DFT results

With r2SCAN+rVV10, we obtain for monoclinic Ag2KSb2 (space group C2/m) an absorption cross section per unit volume of a small sphere in water from 400 to 700 nm of 13 μm²/μm³ and an absorption cross section per unit volume of a small sphere in water from 700 to 1350 nm of 9.7 μm²/μm³.
With r2SCAN+rVV10 with HSE06 band edges, we obtain for the Ia-3d Y3Al5O12(110)/Pm-3m KZnF3(110) heterojunction a valence band offset of Y3Al5O12 with respect to KZnF3 of 1.43 eV and a conduction band offset of Y3Al5O12 with respect to KZnF3 of 1.30 eV.